Simulation summary

| Compound | Symmetry | Method | Remark | Result |
|---|---|---|---|---|
| sodium zinc telluride Na$_2$Zn$_3$Te$_4$ | P$\bar{4}$3m | WC | - | cell volume 266.6 Å³; number of formula units Z 1 |
| B$_3$N$_2$P | Fmm2 | PET-OMat-S+D3(BJ) (machine-learned potential) | - | volume of the conventional unit cell (Z = 4) 272.4 Å³ |
| MnFeHfN3 | Cm | DFT (r2SCAN) | - | conventional cell volume (Z = 4) 284.9 Å³ |
| barium yttrium zinc telluride BaY$_2$ZnTe$_5$ | I4/mcm | DFT (r2SCAN) | - | volume of the conventional unit cell (Z = 4) 1131 Å³; volume per atom 31.41 Å³ |
| tantalum molybdenum oxide TaMo$_2$O$_6$ | P4$_2$/mnm | DFT (r2SCAN) | - | volume of the unit cell 207.7 Å³; number of atoms in the cell 18 |
| oP10-CrB$_4$ | - | DFT (r2SCAN) | - | unit cell volume 72.90 Å³; number of formula units Z 2; volume per atom 7.290 Å³ |
| yttrium silver telluride YAgTe$_2$ | P$\bar{3}$m1 | r²SCAN+D3(BJ)-ATM | - | cell volume V 113.7 Å³; number of atoms in the cell 4 |
| Ge3Sn | P3m1 | GFN1-xTB (tight binding) | - | conventional cell volume 104.5 Å³; number of formula units Z 1 |
| zincblende AgBr | - | DFT (r2SCAN) | - | unit cell volume 243.8 Å³; number of atoms in the cell 8 |
| Ni3Pd2 | R-3m | DFT (r2SCAN) | - | volume of the conventional unit cell (hexagonal axes, 15 atoms) 189.6 Å³; volume per atom 12.64 Å³ |
| BiSbS$_3$ | Immm | rev-vdW-DF2 | doubtful: it relaxed to a cell whose proportions differ from the given one's by over 8% | cell volume V 486.9 Å³; number of atoms in the cell 20; volume per atom 24.34 Å³ |
| zirconium niobium titanium silicide ZrNb$_2$TiSi$_4$ | Pmm2 | DFT (PBE) | - | unit cell volume 129.7 Å³; number of formula units Z 1 |
| CaAlTeI$_3$ | P2$_1$/m | r²SCAN+rVV10 | - | unit-cell volume 454.7 Å³; number of atoms in the cell 12; volume per atom 37.89 Å³ |
| In-Sn-Bi compound In$_3$SnBi | P2$_1$/m | r²SCAN+rVV10 | - | cell volume 275.8 Å³; number of formula units Z 2 |
| Pd5In2Ga | Pbam | DFT (r2SCAN) | - | volume of the unit cell (16 atoms) 255.8 Å³ |
| rubidium chloride RbCl$_2$ | I4/mmm | DFT (PBEsol) | - | unit cell volume 409.1 Å³; number of formula units Z 4; volume per atom 34.09 Å³ |
| lithium manganese sulfide LiMnS$_2$ | I$\bar{4}$2d | DFT (r2SCAN) | - | cell volume 326.1 Å³; number of atoms in the cell 16 |
| SnSi4C5 | R3m | PET-OMAD-S+D3(BJ) (machine-learned potential) | - | cell volume V (hexagonal axes) 335.9 Å³; number of atoms in the cell 30 |
| scandium tantalum boride ScTaB$_4$ | Pmmm | PET-OMAD-S (machine-learned potential) | - | unit-cell volume (6 atoms) 55.27 Å³; volume per atom 9.212 Å³ |
| vanadium phosphide V$_3$P | I$\bar{4}$ | DFT (r2SCAN) | - | unit-cell volume (32 atoms) 407.4 Å³; volume per atom 12.73 Å³ |
| zirconium vanadium boride Zr$_2$V$_2$B$_3$ | C2/m | DFT (r2SCAN) | - | unit-cell volume (14 atoms) 191.9 Å³ |
| Zr$_{24}$W$_7$N$_{48}$Se | Cm | DFT (r2SCAN) | - | unit-cell volume 1994 Å³; number of atoms in the cell 160 |
| tungsten cobalt silicide WCo$_3$Si$_4$ | R3 | DFT (r2SCAN) | - | conventional cell volume (hexagonal axes) 283.8 Å³; number of formula units Z 3 |
| rubidium calcium aluminum telluride RbCaAlTe$_3$ | Cmcm | r²SCAN+rVV10 | - | unit cell volume (24 atoms) 851.8 Å³ |